BaSnWO6 (P312), on the lattice of BaPtWO6
functional: DFT (r2SCAN)
lowest optical phonon at the zone centre (negative if imaginary): 81.29 cm⁻¹
mean electronic relative permittivity: 3.767
long-wavelength refractive index (mean over directions): 1.941
birefringence (extraordinary less ordinary index): -0.217

LaPtBiO6 (P312, no. 149)
functional: hybrid DFT (HSE06)
lowest optical phonon at the zone centre (negative if imaginary): 104.1 cm⁻¹

FrOsF6 (R-3m, no. 166)
functional: DFT (r2SCAN)
lowest optical phonon at the zone centre (negative if imaginary): -36.52 cm⁻¹

In3AlP2As2 (P3m1, no. 156), -4.5% strain applied along the [1-100] axis
functional: DFT-PBEsol
lowest optical phonon at the zone centre (negative if imaginary): 33.58 cm⁻¹

ordered SnS0.8Se0.2 (R-3m, no. 166), using the Pb5S4Se cell parameters
functional: DFT (r2SCAN)
lowest optical phonon at the zone centre (negative if imaginary): -110.5 cm⁻¹

ordered In0.5Al0.5Sb (R3m, no. 160), +2% biaxial (0001) strain at constant perpendicular cell length
functional: rev-vdW-DF2
lowest optical phonon at the zone centre (negative if imaginary): 37.69 cm⁻¹

Hf2BTe (R-3m, no. 166)
functional: hybrid DFT (HSE06)
lowest optical phonon at the zone centre (negative if imaginary): 113.6 cm⁻¹

KCd2AlSe4 (I-4, no. 82), under an applied pressure of 2 GPa
functional: DFT-PBEsol
lowest optical phonon at the zone centre (negative if imaginary): 15.56 cm⁻¹

CaZrP2O8 (P-3m1, no. 164)
functional: DFT (r2SCAN)
lowest optical phonon at the zone centre (negative if imaginary): -103.4 cm⁻¹

tetragonal silver monoxide
functional: DFT (r2SCAN)
lowest optical phonon at the zone centre (negative if imaginary): 44.41 cm⁻¹
mean lattice thermal conductivity at 300 K: 3.537 W/(m K)
lattice thermal conductivity across the c axis at 300 K: 3.379 W/(m K)
lattice thermal conductivity along the c axis at 300 K: 3.852 W/(m K)
mean lattice thermal conductivity at 300 K with a single isotope of each element: 3.558 W/(m K)

HfZr2 (P6/mmm, no. 191), -1.5% biaxial (0001) strain at constant perpendicular cell length
functional: HSE03
lowest optical phonon at the zone centre (negative if imaginary): 115.3 cm⁻¹

CsNa2LaCl6 (R3)
functional: PET-OMat-S (machine-learned potential)
lowest optical phonon at the zone centre (negative if imaginary): 41.10 cm⁻¹

In2GaAlSb3As (P1, no. 1), biaxial ε∥ = -2%, (001) plane
functional: PET-MAD-S 1.6 (machine-learned potential)
lowest optical phonon at the zone centre (negative if imaginary): 49.27 cm⁻¹

SrCa2Tl2As4 (C2/m), on the lattice of SrCa2In2As4
functional: DFT-PBEsol
lowest optical phonon at the zone centre (negative if imaginary): 41.46 cm⁻¹

AlBN2 (P3m1), -0.5% biaxial strain in the (0001) plane
functional: DFT-PBEsol
lowest optical phonon at the zone centre (negative if imaginary): 301.1 cm⁻¹
mean lattice thermal conductivity at 300 K: 40.49 W/(m K)
lattice thermal conductivity across the c axis at 300 K: 36.03 W/(m K)
lattice thermal conductivity along the c axis at 300 K: 49.40 W/(m K)
mean lattice thermal conductivity at 300 K with a single isotope of each element: 40.93 W/(m K)

Zn3Sn2SiP6 (C2, no. 5)
functional: DFT (r2SCAN)
lowest optical phonon at the zone centre (negative if imaginary): 83.60 cm⁻¹